r2SCAN+rVV10 predicts that a-SiTeSe (atomic ratio Si:Te:Se = 32:63:5) (remark: a learned potential made the glass) has a mass density ρm of 4.329 g cm⁻³, a Young's modulus of 16.419 GPa, an average number of nearest neighbors per atom of 2.650, an average distance between bonded atoms of 2.528 Å and a formation energy of -0.010 eV atom⁻¹.
r2SCAN meta-GGA predicts that L10 MnGa (P4/mmm) has a mass per unit volume of 7.33 g cm⁻³, a formation energy ΔEcp relative to the most competing phases of -50 meV/atom, a cohesive energy of 3.27 eV atom⁻¹ and a DOS at EF of 0.33 per eV per atom.
HSE06 hybrid DFT predicts that AlAsIn3P3 (Pmm2) has a mass per unit volume of 4.493 g cm⁻³, an average distance from each atom to its closest neighbor of 2.472 Å, a length of lattice vector a of 4.137 Å, a unit-cell edge length b of 8.247 Å, a lattice parameter c of 5.842 Å and a mean P–neighbor distance (4 nearest neighbors) of 2.524 Å.
r2SCAN meta-GGA predicts that AuBiCdPt3Th4 (Pm) has a mass per unit volume of 13.59 g cm⁻³, a formation energy ΔEcp relative to the most competing phases of 6 meV/atom, a cohesive energy of 5.80 eV atom⁻¹ and a DOS at EF of 0.48 per eV per atom.
r2SCAN+rVV10 predicts that a-Ta–Nb–Bi–O (16.7 at.% Ta, 8.9 at.% Nb, 4.2 at.% Bi and 70.2 at.% O) (remark: a learned potential made the glass) has a dens. of 6.69 g cm⁻³.
r2SCAN+rVV10 gives a-Si–Ca–O (25.7 at.% Si, 11.5 at.% Ca and 62.8 at.% O) (remark: a learned potential made the glass) a mass density ρm of 2.523 g cm⁻³, a Young's modulus of 67.257 GPa, a mean cationic coordination number ⟨CN⟩ of 4.549, an average distance between bonded atoms of 1.915 Å and a formation energy of -3.096 eV atom⁻¹.
r2SCAN+rVV10 gives InNaTe2 (I4/mcm) a mass per unit volume of 5.29 g cm⁻³, a formation energy ΔEcp relative to the most competing phases of -20 meV/atom and a cohesive energy of 2.93 eV atom⁻¹.
r2SCAN meta-GGA predicts that Os7Si6U4 (Im-3m) has a mass per unit volume of 14.68 g cm⁻³, a formation energy ΔEcp relative to the most competing phases of 13 meV/atom, a cohesive energy of 6.89 eV atom⁻¹ and a DOS at EF of 0.64 per eV per atom.
r2SCAN+rVV10 gives a-Al–Ta–Zr–O (21.4 at.% Al, 10.5 at.% Ta, 3.2 at.% Zr and 64.9 at.% O) (remark: a learned potential made the glass) a mass density ρm of 5.311 g cm⁻³, a Young's modulus of 130.180 GPa, a mean cationic coordination number ⟨CN⟩ of 5.171, an average distance between bonded atoms of 1.904 Å and a formation energy of -3.180 eV atom⁻¹.
r2SCAN meta-GGA predicts that FeAlSiB metallic glass (atomic ratio Fe:Al:Si:B = 60:19:7:14) (remark: a learned potential made the glass) has a dens. of 6.13 g cm⁻³.
r2SCAN meta-GGA gives AlCo5La12 (C2/m) a mass per unit volume of 6.59 g cm⁻³.
r2SCAN meta-GGA predicts that Hf5Te4 (I4/m) has a mass per unit volume of 10.69 g cm⁻³, a formation energy ΔEcp relative to the most competing phases of 27 meV/atom, a cohesive energy of 5.26 eV atom⁻¹ and a DOS at EF of 0.58 per eV per atom.